Computed values

Ca₂YSbO₆ (Pc, monoclinic); r²SCAN; elastic constant (C44) 75.6 GPa; elastic constant (C55) 60.1 GPa; elastic constant (C66) 70.7 GPa; elastic constant (C15) -8.0 GPa; elastic constant (C25) -20.4 GPa; elastic constant (C35) 16.2 GPa
BeGeAs2 (I-42d), at 600 K; r²SCAN; lattice thermal conductivity (a) 21 W/(m K); lattice thermal conductivity (b) 21 W/(m K); lattice thermal conductivity (c) 20 W/(m K)
beta-InSe (P63/mmc), holes; PBEsol on HSE06 bands + spin-orbit coupling; highest phonon energy 28 meV
In₂PAs (P2₁/m, monoclinic); MS2 (remark: doubtful: it includes the strain energy of another functional's geometry); energy of formation -0.11 eV per atom
MnCr2IrO8 (Cmmm); r2SCAN+U; computed band gap 0.00 eV
I41md NbP(101) on P21/m MoTe2(001); r2SCAN+rVV10; work of separation 0.69 J/m²; shortest distance across 2.77 Å; contact potential -0.24 eV
Ti₂BS (P6₃/mmc, hexagonal); GGA-PBEsol; net moment 0.00 μB per atom
SrRhSi (P4/nmm); PET-OMat-S (machine-learned potential); shear modulus (Hill average) 37.77 GPa; Young's modulus (Hill average) 91.88 GPa; elastic constant C11 126.6 GPa; elastic constant C12 37.14 GPa; elastic constant C13 28.14 GPa; elastic constant C33 69.07 GPa
NiSi2 (Cmce); r2SCAN+SOC; density of states within about 0.4 eV of the Fermi level 0.278 states/eV per atom
CsPuVS4 (P21/m); HSE06; computed least direct gap 1.44 eV
lithium yttrium borohydride (P4̄2m, tetragonal); r2SCAN+rVV10; energy of formation -0.33 eV per atom
TlCuThSe₃ (Cmcm, orthorhombic), chromium-on-copper substitution (Cr_Cu), in the growth that favours it most; r2SCAN+rVV10 with HSE06 band edges; formation energy with Fermi level at valence band top (charge +2) 0.12 eV; formation energy with Fermi level at valence band top (charge +1) 0.27 eV; formation energy with Fermi level at valence band top (charge 0) 0.99 eV; formation energy with Fermi level at valence band top (charge -1) 3.18 eV; formation energy with Fermi level at valence band top (charge -2) 5.57 eV; formation energy with Fermi level at valence band top (charge -3) 8.33 eV